Simulation summary

Q: What does PET-OMat-S (machine-learned potential) give for PdNi in P-6m2?
A: The unit cell volume is 26.62 Å³ and the number of formula units Z is 1.

Task: estimate the r²SCAN result for trigonal Be4HgTeSe3 in P3m1, No. 156.
Answer: cell volume V (18 atoms) 357.8 Å³

Q: What does r²SCAN give for triclinic Au4SiSb in P-1, No. 2?
A: The unit-cell volume (Z = 2) is 244.4 Å³ and the volume per atom is 20.37 Å³.

Q: What does HSE06 give for hexagonal BiLiBa in P6_3/mmc, No. 194?
A: The volume of the conventional unit cell (Z = 2) is 199.6 Å³ and the volume per atom is 33.26 Å³.